Crystal; Symmetry; System; Method; Result
RuOF2; P2_1; -; r2SCAN; "E_hull 91 meV atom⁻¹; atomisation energy per atom 4.29 eV/atom; ρ 5.62 g cm⁻³"
La4Ir6O19; I23; -; r2SCAN; "5d orbital population per La atom (occupied states) 1.0; occupied La 5d band centre relative to the VBM -4.15 eV; 4f orbital population per La atom (occupied states) 0.2; occupied La 4f band centre relative to the VBM -3.04 eV; 5d orbital population per Ir atom (occupied states) 6.6; occupied Ir 5d band centre relative to the VBM -4.09 eV"
CdRh2In; Fm-3m; -; PBEsol+DMFT; "largest screened d-shell local moment in the paramagnetic phase 0.054 Bohr magnetons; maximum instantaneous local moment of a d shell 1.116 Bohr magnetons; QP mass enhancement 1.177"
ordered Ga0.25Al0.75N(010); Pmn2_1; outermost layer GaAlN2, subsurface Al2N2, from the bulk band edges; HSE06; E_vac − E_CBM 1.7 eV